First-principles data

Task: estimate the DFT (PBEsol) result for Fe<sub>5</sub>Co<sub>3</sub>B<sub>8</sub> (iron cobalt boride) (Cm, #8).
Answer: unit cell volume 244.9 Å³, number of formula units Z 2 and volume per atom 7.653 Å³

Q: What does r2SCAN meta-GGA give for MgGa<sub>2</sub>SnN<sub>4</sub> (magnesium gallium tin nitride) (I-42m, #121)?
A: The unit cell volume is 201.1 Å³, the number of atoms in the cell is 16 and the volume per atom is 12.57 Å³.